Q: What does HSE06 + spin-orbit coupling give for mobile holes (h⁺) in Na2Sn(C2O4)2 (C2/c, No. 15)?
A: The thermoelectric power (TEP) at 900 K with doping of 1e+18 per cubic centimetre is 793 μV K⁻¹, the thermoelectric power (TEP) at 900 K with doping of 1e+19 per cubic centimetre is 595 μV K⁻¹, the thermoelectric power (TEP) at 900 K with doping of 1e+20 per cubic centimetre is 396 μV K⁻¹ and the thermoelectric power (TEP) at 900 K with doping of 1e+21 per cubic centimetre is 192 μV K⁻¹.